compound  symmetry  method  result
YTi2Pt9  P4/mmm  DFT (r2SCAN)  E above hull 0.0 meV/atom; energy of cohesion 6.36 eV/atom; N(EF) 0.32 per eV per atom; bare Sommerfeld coefficient 9.1 mJ/(mol K²); ρ_calc 17.04 g/cc; SOC-corrected formation energy -0.951 eV/atom
Heusler Pd₂MnSn  -  DFT (r2SCAN)  E above hull 0.0 meV/atom; energy of cohesion 4.20 eV/atom; N(EF) 0.38 per eV per atom; bare Sommerfeld coefficient 3.56 mJ/(mol K²); ρ_calc 9.84 g/cc; SOC-corrected formation energy -0.523 eV/atom
ScRuPdZn  Pmmm  DFT (r2SCAN)  E above hull 6 meV/atom; energy of cohesion 4.57 eV/atom; N(EF) 0.37 per eV per atom; bare Sommerfeld coefficient 3.44 mJ/(mol K²); ρ_calc 8.79 g/cc
monoclinic Ca₃IrGa₃  C2/m  DFT (r2SCAN)  E above hull 36 meV/atom; energy of cohesion 3.72 eV/atom; N(EF) 0.63 per eV per atom; bare Sommerfeld coefficient 10.50 mJ/(mol K²); ρ_calc 5.30 g/cc; SOC-corrected formation energy -0.586 eV/atom
Y2Cr2Si2C  C2/m  DFT (r2SCAN)  E above hull 0.0 meV/atom; energy of cohesion 5.19 eV/atom; N(EF) 0.34 per eV per atom; bare Sommerfeld coefficient 5.67 mJ/(mol K²); ρ_calc 4.97 g/cc
Ce2TaMoN6  P21/c  DFT (r2SCAN)  E above hull 24 meV/atom; energy of cohesion 6.33 eV/atom; N(EF) 0.40 per eV per atom; bare Sommerfeld coefficient 9.4 mJ/(mol K²); ρ_calc 8.61 g/cc; SOC-corrected formation energy -1.307 eV/atom
orthorhombic VFe₁₄Ir  Cmmm  DFT (r2SCAN)  E above hull 0.0 meV/atom; energy of cohesion 4.91 eV/atom; N(EF) 0.52 per eV per atom; bare Sommerfeld coefficient 19.7 mJ/(mol K²); ρ_calc 8.83 g/cc; SOC-corrected formation energy -0.089 eV/atom
BaNi2Ge  Pmmn  DFT (r2SCAN)  E above hull 19 meV/atom; energy of cohesion 4.20 eV/atom; N(EF) 0.48 per eV per atom; bare Sommerfeld coefficient 4.48 mJ/(mol K²); ρ_calc 6.64 g/cc
monoclinic Co₂Ni₅Pt₄  C2/m  DFT (r2SCAN)  E above hull 99 meV/atom; energy of cohesion 5.06 eV/atom; N(EF) 0.90 per eV per atom; bare Sommerfeld coefficient 23.3 mJ/(mol K²); ρ_calc 14.09 g/cc; SOC-corrected formation energy -0.015 eV/atom
tetragonal Zr₂WNi  P4/mmm  DFT (r2SCAN)  E above hull 199 meV/atom; energy of cohesion 6.08 eV/atom; N(EF) 0.80 per eV per atom; bare Sommerfeld coefficient 7.52 mJ/(mol K²); ρ_calc 10.02 g/cc; SOC-corrected formation energy -0.069 eV/atom
orthorhombic Ti₅VMn₆  Immm  DFT (r2SCAN)  E above hull 6 meV/atom; energy of cohesion 4.09 eV/atom; N(EF) 0.83 per eV per atom; bare Sommerfeld coefficient 23.5 mJ/(mol K²); ρ_calc 6.26 g/cc
tetragonal CaCuAuGe₂  I4̄m2  DFT (r2SCAN)  E above hull 45 meV/atom; energy of cohesion 3.86 eV/atom; N(EF) 0.29 per eV per atom; bare Sommerfeld coefficient 3.45 mJ/(mol K²); ρ_calc 7.85 g/cc; SOC-corrected formation energy -0.437 eV/atom
monoclinic Ag₇Ga₃  C2/m  DFT (r2SCAN)  E above hull 40 meV/atom; energy of cohesion 2.83 eV/atom; N(EF) 0.31 per eV per atom; bare Sommerfeld coefficient 7.2 mJ/(mol K²); ρ_calc 9.48 g/cc
monoclinic La₂Fe₂Si₂N  C2/m  DFT (r2SCAN)  E above hull 73 meV/atom; energy of cohesion 5.23 eV/atom; N(EF) 0.38 per eV per atom; bare Sommerfeld coefficient 6.23 mJ/(mol K²); ρ_calc 6.00 g/cc
rhombohedral Mg₃Ni₈Sn  R3m  DFT (r2SCAN)  E above hull 39 meV/atom; energy of cohesion 3.93 eV/atom; N(EF) 0.91 per eV per atom; bare Sommerfeld coefficient 25.8 mJ/(mol K²); ρ_calc 7.05 g/cc; SOC-corrected formation energy -0.131 eV/atom
rhombohedral MgScS₂  R3̄m  DFT (r2SCAN)  E above hull 91 meV/atom; energy of cohesion 4.72 eV/atom; N(EF) 0.42 per eV per atom; bare Sommerfeld coefficient 4.00 mJ/(mol K²); ρ_calc 3.13 g/cc
tetragonal ScHfFe₂  P4/mmm  DFT (r2SCAN)  E above hull 197 meV/atom; energy of cohesion 4.92 eV/atom; N(EF) 0.76 per eV per atom; bare Sommerfeld coefficient 7.20 mJ/(mol K²); ρ_calc 8.52 g/cc; SOC-corrected formation energy -0.001 eV/atom
rhombohedral Cs₂PaTe₃O₁₂  R3̄m  DFT (r2SCAN)  E above hull 13 meV/atom; energy of cohesion 4.54 eV/atom; N(EF) 0.08 per eV per atom; bare Sommerfeld coefficient 3.4 mJ/(mol K²); ρ_calc 5.92 g/cc; SOC-corrected formation energy -1.829 eV/atom
TiCrGaC  P63mc  DFT (r2SCAN)  E above hull 80 meV/atom; energy of cohesion 5.13 eV/atom; N(EF) 0.35 per eV per atom; bare Sommerfeld coefficient 3.28 mJ/(mol K²); ρ_calc 6.06 g/cc
monoclinic Ta₄W₂Al₃C₃  C2/c  DFT (r2SCAN)  E above hull 87 meV/atom; energy of cohesion 7.19 eV/atom; N(EF) 0.30 per eV per atom; bare Sommerfeld coefficient 8.4 mJ/(mol K²); ρ_calc 12.07 g/cc; SOC-corrected formation energy -0.399 eV/atom
orthorhombic Y₂Ir₂Sn  Immm  DFT (r2SCAN)  E above hull 22 meV/atom; energy of cohesion 6.04 eV/atom; N(EF) 0.58 per eV per atom; bare Sommerfeld coefficient 6.80 mJ/(mol K²); ρ_calc 10.52 g/cc; SOC-corrected formation energy -0.876 eV/atom
Ba3Fe2PtO9  C2/m  DFT (r2SCAN)  E above hull 74 meV/atom; energy of cohesion 5.13 eV/atom; N(EF) 0.36 per eV per atom; bare Sommerfeld coefficient 12.6 mJ/(mol K²); ρ_calc 7.53 g/cc; SOC-corrected formation energy -2.025 eV/atom
monoclinic Sr₆RuIr₂O₁₂  C2/m  DFT (r2SCAN)  E above hull 16 meV/atom; energy of cohesion 5.35 eV/atom; N(EF) 0.24 per eV per atom; bare Sommerfeld coefficient 12.0 mJ/(mol K²); ρ_calc 6.90 g/cc; SOC-corrected formation energy -2.255 eV/atom
trigonal RuRh₂Ga₃  P3̄m1  DFT (r2SCAN)  E above hull 0.0 meV/atom; energy of cohesion 4.93 eV/atom; N(EF) 0.21 per eV per atom; bare Sommerfeld coefficient 2.88 mJ/(mol K²); ρ_calc 10.61 g/cc